NbZr16Hf3Zn19N40 [Cm, #8] by r2SCAN => conventional cell volume (158 atoms) 1951 Å³, volume per atom 12.35 Å³
NbTaCs2O6 [P4/mmm, #123] by MACE-MPA-0+D3(BJ) (machine-learned potential) => unit cell volume 142.1 Å³, number of formula units Z 1
PtCo3Fe4 [P4/mmm, #123] by r2SCAN => conventional cell volume 97.26 Å³, number of atoms in the cell 8
Na6MgTi3Si2O24P4 [P1, #1] by r2SCAN => cell volume 480.8 Å³, number of atoms in the cell 40